First-principles data

GGA-PBEsol gives Hf5Te4 in I4/m a plasma energy of 2.7 eV, a root mean square Fermi speed of 0.33 ×10⁶ m/s, a states of both spins at Fermi level of 0.61 per eV per atom, an electron phonon coupling lambda of 0.40, a transport electron phonon coupling of 0.41 and a phonon energy below which half of the transport coupling lies of 11 meV. r²SCAN predicts that orthorhombic SrMg2Au in Cmcm has a plasma energy of 4.3 eV, a root mean square Fermi speed of 0.60 ×10⁶ m/s, a coupling weighted logarithmic mean phonon energy of 12 meV, a coupling weighted root mean square phonon energy of 17 meV, a lambda times mean square phonon energy of 82 meV² and a phonon energy below which half of lambda lies of 13 meV. GGA-PBEsol gives orthorhombic ZrTi4N6 in Cmcm a plasma energy of 3.2 eV, a root mean square Fermi speed of 0.33 ×10⁶ m/s, a coupling weighted logarithmic mean phonon energy of 33 meV, a coupling weighted root mean square phonon energy of 42 meV, a lambda times mean square phonon energy of 1400 meV² and a phonon energy below which half of lambda lies of 33 meV. r²SCAN gives tetragonal Ba2Nb5O9 in P4/mmm a plasma energy of 3.1 eV, a root mean square Fermi speed of 0.58 ×10⁶ m/s, a states of both spins at Fermi level of 0.15 per eV per atom, an electron phonon coupling lambda of 0.21, a transport electron phonon coupling of 0.26 and a phonon energy below which half of the transport coupling lies of 32 meV. r²SCAN gives hexagonal SrAlSi in P-6m2 a plasma energy of 4.0 eV, a root mean square Fermi speed of 0.63 ×10⁶ m/s, a states of both spins at Fermi level of 0.39 per eV per atom, an electron phonon coupling lambda of 0.74, a transport electron phonon coupling of 0.71 and a phonon energy below which half of the transport coupling lies of 13 meV. r²SCAN gives MoP in P-6m2 a plasma energy of 5.5 eV, a root mean square Fermi speed of 0.67 ×10⁶ m/s, a coupling weighted logarithmic mean phonon energy of 29 meV, a coupling weighted root mean square phonon energy of 34 meV, a lambda times mean square phonon energy of 320 meV² and a phonon energy below which half of lambda lies of 26 meV. PBEsol+SOC gives MgCu4Sn in F-43m a plasma energy of 4.3 eV, a root mean square Fermi speed of 0.81 ×10⁶ m/s, a coupling weighted logarithmic mean phonon energy of 13 meV, a coupling weighted root mean square phonon energy of 16 meV, a lambda times mean square phonon energy of 39 meV² and a phonon energy below which half of lambda lies of 13 meV. r²SCAN gives hexagonal DyCuPb in P63mc a plasma energy of 2.0 eV, a root mean square Fermi speed of 0.54 ×10⁶ m/s, a states of both spins at Fermi level of 0.12 per eV per atom, an electron phonon coupling lambda of 0.08, a transport electron phonon coupling of 0.09 and a phonon energy below which half of the transport coupling lies of 12 meV. r²SCAN predicts that orthorhombic Y4CN in Imma has a plasma energy (a) of 2.5 eV, a plasma energy (b) of 2.6 eV and a plasma energy (c) of 2.6 eV. PBEsol+SOC gives hexagonal ZrI3 in P63/mcm a plasma energy (a) of 1.1 eV and a plasma energy (c) of 3.5 eV. GGA-PBEsol gives hexagonal WCo7 in P-6m2 a plasma energy (carriers by spin, majority) of 2.0 eV, a states at Fermi level (carriers by spin, majority) of 0.29 per eV per atom, an electron phonon coupling lambda (carriers by spin, majority) of 0.16, a transport electron phonon coupling (carriers by spin, majority) of 0.17, a plasma energy (carriers by spin, minority) of 2.7 eV and a states at Fermi level (carriers by spin, minority) of 0.67 per eV per atom. PBEsol+SOC gives tetragonal BaPtGe3 in I4mm a plasma energy of 4.4 eV, a root mean square Fermi speed of 0.72 ×10⁶ m/s, a states of both spins at Fermi level of 0.30 per eV per atom, an electron phonon coupling lambda of 0.35, a transport electron phonon coupling of 0.34 and a phonon energy below which half of the transport coupling lies of 16 meV. r²SCAN predicts that B11 TiAg in P4/nmm has a plasma energy (a) of 4.8 eV and a plasma energy (c) of 3.5 eV. r²SCAN predicts that tetragonal LaOs2Si2 in I4/mmm has a plasma energy of 4.2 eV, a root mean square Fermi speed of 0.55 ×10⁶ m/s, a states of both spins at Fermi level of 0.40 per eV per atom, an electron phonon coupling lambda of 0.26, a transport electron phonon coupling of 0.29 and a phonon energy below which half of the transport coupling lies of 14 meV. PBEsol+SOC gives orthorhombic Sc2SbSe in Pmmn a plasma energy of 3.3 eV, a root mean square Fermi speed of 0.43 ×10⁶ m/s, a coupling weighted logarithmic mean phonon energy of 20 meV, a coupling weighted root mean square phonon energy of 22 meV, a lambda times mean square phonon energy of 110 meV² and a phonon energy below which half of lambda lies of 24 meV. r²SCAN predicts that orthorhombic LaZn4 in Cmcm has a plasma energy of 3.8 eV, a root mean square Fermi speed of 0.46 ×10⁶ m/s, a states of both spins at Fermi level of 0.51 per eV per atom, an electron phonon coupling lambda of 0.55, a transport electron phonon coupling of 0.58 and a phonon energy below which half of the transport coupling lies of 10 meV. r²SCAN predicts that tetragonal LaRhBN in P4/nmm has a plasma energy (a) of 4.0 eV and a plasma energy (c) of 3.7 eV. r²SCAN predicts that orthorhombic Sc3Cu4Ge2Si2 in Immm has a plasma energy (a) of 3.7 eV, a plasma energy (b) of 3.2 eV and a plasma energy (c) of 2.4 eV. r²SCAN predicts that ThOs2Si2 in I4/mmm has a plasma energy of 4.3 eV, a root mean square Fermi speed of 0.51 ×10⁶ m/s, a states of both spins at Fermi level of 0.48 per eV per atom, an electron phonon coupling lambda of 0.34, a transport electron phonon coupling of 0.36 and a phonon energy below which half of the transport coupling lies of 12 meV. r²SCAN gives tetragonal Y2CuAuAl6 in P4mm a plasma energy of 4.3 eV, a root mean square Fermi speed of 0.74 ×10⁶ m/s, a coupling weighted logarithmic mean phonon energy of 16 meV, a coupling weighted root mean square phonon energy of 23 meV, a lambda times mean square phonon energy of 130 meV² and a phonon energy below which half of lambda lies of 15 meV. r²SCAN predicts that tetragonal HfAg in P4/nmm has a plasma energy (a) of 4.7 eV and a plasma energy (c) of 3.8 eV. r²SCAN predicts that tetragonal Sc8InS4 in I4/m has a plasma energy of 2.0 eV, a root mean square Fermi speed of 0.31 ×10⁶ m/s, a coupling weighted logarithmic mean phonon energy of 17 meV, a coupling weighted root mean square phonon energy of 22 meV, a lambda times mean square phonon energy of 81 meV² and a phonon energy below which half of lambda lies of 17 meV. r²SCAN gives Sr2Pb3 in P4/mbm a plasma energy (a) of 4.0 eV and a plasma energy (c) of 3.6 eV. PBEsol+SOC gives orthorhombic La3SnTe2 in Immm a plasma energy of 3.1 eV, a root mean square Fermi speed of 0.55 ×10⁶ m/s, a states of both spins at Fermi level of 0.40 per eV per atom, an electron phonon coupling lambda of 0.20, a transport electron phonon coupling of 0.24 and a phonon energy below which half of the transport coupling lies of 14 meV.